NaTmZnS₃ (R3m) | r2SCAN+rVV10 (remark: 4f moments left out) | net magnetic moment: 0.00 μB per formula unit
Ag₂GaBS₄ (I4̄) | r2SCAN+rVV10 | total spin moment per formula unit: 0.00 μB
EuPdSi (P213) | r²SCAN | net magnetic moment: 6.97 μB per formula unit
Rh₄Pd₆CdSi₅ (Pm) | PBEsol | magnetic moment per formula unit: 0.00 μB